Simulation summary

At the r2SCAN meta-GGA level, Hg2P2O7·2H2O (space group P-1) shows an electron effective mass of 0.52 m0.

At the r2SCAN+rVV10 level, Te9 V2 (space group C2/c, No. 15) shows an elastic tensor component C46 of 2.0 GPa.

At the PBE0 level, Ac1 Nb1 O6 Zr1 (space group Pna2₁, No. 33) shows a theoretical minimum vertical gap between the valence and conduction bands of 5.74 eV, a theoretical Eg (with SOC) of 5.69 eV, a D_calc of 6.74 g cm⁻³ and a signed distance to the hull of all other phases (positive above) of 28 meV/atom.

According to r2SCAN with spin–orbit coupling, electron transport in pyrochlore yttrium hafnate (space group Fd3̄m, No. 227) has a maximum power factor divided by relaxation time at 300 K of 3.3 ×10¹⁰ W/(m K² s), a maximum power factor divided by relaxation time at 600 K of 8.7 ×10¹⁰ W/(m K² s) and a maximum power factor divided by relaxation time at 900 K of 15 ×10¹⁰ W/(m K² s).

At the vdW-DF2 level, the (100) surface of BaVAs2O8 (space group C2/m) (8.2 Å film) shows a CBM depth below vacuum of 6.53 eV.

At the r2SCAN meta-GGA level, N3 Sc2 Ta1 (space group Pnma, No. 62) shows a wavelength at the reflectance minimum of 430 nm and a reflectance R(λ_dip) of 8 %.

According to rVV10, a nanosheet of thallium fluoride (TlF) has a CBM depth below vacuum of 2.46 eV.

According to r2SCAN meta-GGA, Bi1 Mg1 Zr6 (space group Amm2, No. 38) has a volume per atom of 23.1 Å3/atom.

At the r2SCAN+rVV10 level, tin monoxide (SnO) (space group Pmn2₁, No. 31) (for T = 600 K) shows a phonon frequency below which 50% of the heat is carried of 36 cm-1 and a phonon frequency below which 90% of the heat is carried of 96 cm-1.

At the r2SCAN+rVV10 level, EuRe2O8 (space group P-3m1) shows a Js of 0.47 T.

According to r2SCAN meta-GGA, Cd2 Ra1 Sb2 (space group P3̄m1, No. 164) (4 GPa) has a softest optical mode frequency at q = 0 (negative if unstable) of 43.33 cm-1.

According to r2SCAN meta-GGA, wurtzite-stannite Ag₂ZnGeS₄ has a Ge–S nearest-neighbor distance of 2.21 Å, a Zn–S nearest-neighbor distance of 2.31 Å and an Ag–S nearest-neighbor distance of 2.52 Å.